At the r2SCAN meta-GGA level, Sc2PtAg (space group P4/mmm, #123) shows an E_hull of 37 meV atom⁻¹, a cohesion energy of 4.95 eV per atom, a DOS at the Fermi level of 0.65 per eV per atom, a Sommerfeld parameter γ from the bare DOS at EF of 6.12 mJ/(mol K²), a density ρ of 8.77 g/cm3 and a ΔEf with SOC of -0.789 eV per atom.
According to r2SCAN meta-GGA, Co8N (space group Fm-3m, #225) has an E_hull of 86 meV atom⁻¹, a cohesion energy of 4.65 eV per atom, a DOS at the Fermi level of 0.77 per eV per atom, a Sommerfeld parameter γ from the bare DOS at EF of 16.38 mJ/(mol K²) and a density ρ of 8.75 g/cm3.
At the PBEsol+DMFT level, a (11-20)-oriented surface of ordered Zr0.5Ti0.5As (space group R3m, #160) (5.5 Å thick layer) shows a Sommerfeld parameter γ of 3.646 mJ/(mol K²).
According to PBEsol+DMFT, VMo8 (space group I4/mmm) has a Sommerfeld parameter γ of 12.996 mJ/(mol K²).
At the r2SCAN meta-GGA level, Cu2Al3 with palladium occupying 2 out of 8 copper sites and indium occupying 2 out of 12 aluminum sites shows a volume change on formation from the elements of 0.46 %, an energy of formation ΔEf of -0.3056 eV/atom and an energy relative to the lowest-energy decomposition products of 0.0404 eV/atom.
According to r2SCAN meta-GGA, Y3Mg3IrCuGa (space group P-6, #174) has an E_hull of 10 meV atom⁻¹, a cohesion energy of 3.99 eV per atom, a DOS at the Fermi level of 0.75 per eV per atom, a Sommerfeld parameter γ from the bare DOS at EF of 15.93 mJ/(mol K²), a density ρ of 5.68 g/cm3 and a ΔEf with SOC of -0.501 eV per atom.
At the harmonic phonons (r2SCAN, with PBEsol+U's Born charges) level, V5O4S (space group P63/mmc) shows a r2SCAN ratio of the top to the bottom of the first phonon gap (1 if gapless) of 1, a zero-point energy (r2SCAN) of 57.9 meV atom⁻¹, a harmonic vibrational entropy at 298 K from r2SCAN of 194 J/(mol K) and a lattice specific heat at 298 K in the harmonic approximation (r2SCAN) of 204 J/(mol K).
At the PBEsol+DMFT level, TaTiNb4Ge4 (space group P4/m) (+1.5% biaxial strain in the (110) plane) shows a Sommerfeld parameter γ of 15.08 mJ/(mol K²).